DFT results

crystal & symmetry & method & result & observed \\
\hline
Gd2CuAuGe2 & Pmn21 & r²SCAN & largest local moment 7.08 μ_B; magnetization 0.00 T; magnitude of the spin polarisation P at the Fermi energy 0.0 %; min(E$_{non}$-FM) − E$_{FM}$ -1 meV per magnetic atom & - \\
Ni$_{5}$Lu & P6/mmm & r²SCAN & largest local moment 0.52 μ_B; magnetization 0.29 T; magnitude of the spin polarisation P at the Fermi energy 52 %; min(E$_{non}$-FM) − E$_{FM}$ 28 meV per magnetic atom & - \\
ZrNiN & P4/nmm & r²SCAN & largest local moment 0.45 μ_B; magnetization 0.00 T; magnitude of the spin polarisation P at the Fermi energy 0.0 %; min(E$_{non}$-FM) − E$_{FM}$ -11 meV per magnetic atom & - \\
Mn$_{5}$NiAc$_{6}$O$_{18}$ & P$\bar{3}$ & r²SCAN+U & largest local moment 3.77 μ_B; magnetization 0.65 T; min(E$_{non}$-FM) − E$_{FM}$ 17 meV per magnetic atom & - \\
Ti$_{2}$MnI$_{6}$ & P$\bar{3}$1m & r²SCAN+U+rVV10 & largest local moment 4.62 μ_B; magnetization 0.00 T; min(E$_{non}$-FM) − E$_{FM}$ -6 meV per magnetic atom & - \\
MnCsF$_{4}$ & P4/mbm & PBE & largest local moment 3.19 μ_B; magnetization 0.43 T; min(E$_{non}$-FM) − E$_{FM}$ 0.0 meV per magnetic atom & MnCsF4 (phase not stated): ordered moment 4.04 μB (powder, for Mn, neutron diffraction) \\
V$_{4}$S$_{9}$I$_{4}$ & P4/nmm & r²SCAN+rVV10 & largest local moment 1.26 μ_B; magnetization 0.00 T; min(E$_{non}$-FM) − E$_{FM}$ -37 meV per magnetic atom & - \\
Ga$_{3}$Sc$_{5}$ & R$\bar{3}$m & r²SCAN & largest local moment 0.49 μ_B; magnetization 0.13 T; magnitude of the spin polarisation P at the Fermi energy 59 %; min(E$_{non}$-FM) − E$_{FM}$ 7 meV per magnetic atom & - \\